MACE-MPA-0 (machine-learned potential) gives orthorhombic Ti$_4$N$_3$ (space group #65) (-1.5% uniaxial strain along [010]) a frequency of the lowest Γ-point optical mode (negative values denote imaginary frequencies) of 187.1 1/cm.
DFT-HSE06 predicts that tetragonal AlGaBaSe$_4$ (space group #125) (+0.75% biaxial strain in the (001) plane) has a frequency of the lowest Γ-point optical mode (negative values denote imaginary frequencies) of 35.93 1/cm.
DFT-HSE06 predicts that tetragonal PtRh$_2$YB (space group #123) has a frequency of the lowest Γ-point optical mode (negative values denote imaginary frequencies) of 92.79 1/cm.
DFT-PBEsol gives monoclinic GaAl$_3$S$_4$Se$_2$ (space group #8) (on the lattice of Al3InS4Se2) a frequency of the lowest Γ-point optical mode (negative values denote imaginary frequencies) of 50.95 1/cm.
DFT-r2SCAN gives CdGaSbTe (space group R3m) (+0.75% biaxial strain in the (0001) plane) a frequency of the lowest Γ-point optical mode (negative values denote imaginary frequencies) of 35.89 1/cm.
When LaOBr (tetragonal, P4/nmm) is measured, the refractive index is 2 (Tb- or Tm-doped phosphor). DFT-r2SCAN gives LaOBr (space group P4/nmm) a frequency of the lowest Γ-point optical mode (negative values denote imaginary frequencies) of 90.14 1/cm, a mean high-frequency relative permittivity of 4.295, a n$_∞$ (orientational average) of 2.072 and a linear birefringence (e-ray index minus o-ray index) of -0.076.
PET-OMat-S+D3(BJ) (machine-learned potential) predicts that monoclinic AlWO$_4$ (space group #12) (+0.5% biaxial strain in the (010) plane) (remark: doubtful) has a frequency of the lowest Γ-point optical mode (negative values denote imaginary frequencies) of 151.2 1/cm.
DFT-PBEsol predicts that tetragonal AlAg$_2$Pd$_2$ (space group #139) has a frequency of the lowest Γ-point optical mode (negative values denote imaginary frequencies) of 86.01 1/cm.
DFT-PBEsol gives triclinic KB$_3$S$_5$ (space group #1) a frequency of the lowest Γ-point optical mode (negative values denote imaginary frequencies) of 66.93 1/cm, a mean high-frequency relative permittivity of 4.436 and a n$_∞$ (orientational average) of 2.106.
HSE12 predicts that PdAl2 (space group Fm-3m) (+4.5% shear strain between [110] and [001]) has a frequency of the lowest Γ-point optical mode (negative values denote imaginary frequencies) of 228.8 1/cm.
HSE03 gives hexagonal PdBa (space group #194) a frequency of the lowest Γ-point optical mode (negative values denote imaginary frequencies) of 55.88 1/cm.
DFT-HSE06 predicts that trigonal IrCsO$_2$ (space group #164) has a frequency of the lowest Γ-point optical mode (negative values denote imaginary frequencies) of 36.89 1/cm.
DFT-PBEsol predicts that tetragonal AgScOSe (space group #129) has a frequency of the lowest Γ-point optical mode (negative values denote imaginary frequencies) of 20.73 1/cm.
DFT-r2SCAN gives hexagonal CaBaOTe (space group #186) a frequency of the lowest Γ-point optical mode (negative values denote imaginary frequencies) of 47.88 1/cm, a mean high-frequency relative permittivity of 4.215, a n$_∞$ (orientational average) of 2.053 and a linear birefringence (e-ray index minus o-ray index) of -0.019.
PET-MAD-S 1.6 (machine-learned potential) gives hexagonal CdRh$_3$ (space group #194) a frequency of the lowest Γ-point optical mode (negative values denote imaginary frequencies) of 28.75 1/cm.
DFT-PBEsol gives orthorhombic Pb$_3$Pt$_5$ (space group #65) a frequency of the lowest Γ-point optical mode (negative values denote imaginary frequencies) of -38.41 1/cm.
MACE-MPA-0 (machine-learned potential) gives trigonal Ta$_2$Si (ditantalum silicide) (space group #164) (-3% biaxial strain in the (10-10) plane, other dimensions held) a frequency of the lowest Γ-point optical mode (negative values denote imaginary frequencies) of 120.2 1/cm.
PET-OMat-S (machine-learned potential) gives In2GaB6 (space group R-3m) a frequency of the lowest Γ-point optical mode (negative values denote imaginary frequencies) of -97.30 1/cm.
DFT-PBEsol gives orthorhombic Pd$_2$Ta (space group #71) a frequency of the lowest Γ-point optical mode (negative values denote imaginary frequencies) of 121.5 1/cm.
DFT (LDA) gives CdHgTe2 (space group P-4m2) (at 8 GPa) a frequency of the lowest Γ-point optical mode (negative values denote imaginary frequencies) of -27.36 1/cm.
DFT-PBEsol predicts that orthorhombic ZnAu$_2$CaSr (space group #44) has a frequency of the lowest Γ-point optical mode (negative values denote imaginary frequencies) of 56.74 1/cm.
rev-vdW-DF2 gives orthorhombic YTeI (space group #59) a frequency of the lowest Γ-point optical mode (negative values denote imaginary frequencies) of 43.44 1/cm.
DFT-PBEsol gives trigonal ScAg$_2$CsP$_2$O$_8$ (space group #164) (on the lattice of CsK2ScP2O8) a frequency of the lowest Γ-point optical mode (negative values denote imaginary frequencies) of -167.9 1/cm.
DFT-PBEsol gives AlB2-type chromium diboride (space group #191) (+3% biaxial strain in the (0001) plane, other dimensions held) a frequency of the lowest Γ-point optical mode (negative values denote imaginary frequencies) of 384.6 1/cm.
DFT-HSE06 gives tetragonal Cu$_2$Sc$_2$GeSiSb$_2$ (space group #115) a frequency of the lowest Γ-point optical mode (negative values denote imaginary frequencies) of 72.45 1/cm.
DFT-r2SCAN predicts that cubic In$_4$ZnMgO$_8$ (space group #216) (-2.25% uniaxial strain along [111]) has a frequency of the lowest Γ-point optical mode (negative values denote imaginary frequencies) of 79.52 1/cm, a direction-averaged lattice contribution to the thermal conductivity at 300 K of 18.89 W m⁻¹ K⁻¹, a lattice thermal conductivity perpendicular to the c axis at 300 K of 18.91 W m⁻¹ K⁻¹, a κ$_{ph}$ ∥ c at 300 K of 18.84 W m⁻¹ K⁻¹ and a directionally averaged lattice thermal conductivity at 300 K without isotope scattering of 19.00 W m⁻¹ K⁻¹.
PET-OMAD-S (machine-learned potential) predicts that tetragonal In$_2$B$_2$AsSb$_3$ (space group #115) has a frequency of the lowest Γ-point optical mode (negative values denote imaginary frequencies) of 34.11 1/cm.
DFT (LDA) gives YAgOSe (space group R-3m) a frequency of the lowest Γ-point optical mode (negative values denote imaginary frequencies) of 81.58 1/cm.
DFT-PBEsol predicts that cubic Ba$_2$AlNbO$_6$ (barium aluminum niobate) (space group #225) (+1.2% uniaxial strain along [111]) has a frequency of the lowest Γ-point optical mode (negative values denote imaginary frequencies) of 128.6 1/cm, a mean high-frequency relative permittivity of 4.945, a n$_∞$ (orientational average) of 2.224 and a linear birefringence (e-ray index minus o-ray index) of 0.005.
DFT-r2SCAN gives tetragonal yttrium lutetium aluminum oxide Y2LuAlO (space group P4/mmm) a frequency of the lowest Γ-point optical mode (negative values denote imaginary frequencies) of 117.0 1/cm.
SevenNet-0 (machine-learned potential) predicts that tetragonal La$_5$BaTe$_8$ (space group #82) has a frequency of the lowest Γ-point optical mode (negative values denote imaginary frequencies) of 45.99 1/cm.
DFT-HSE06 gives Li2CdGeS2Te2 (space group Fmm2) a frequency of the lowest Γ-point optical mode (negative values denote imaginary frequencies) of 48.14 1/cm.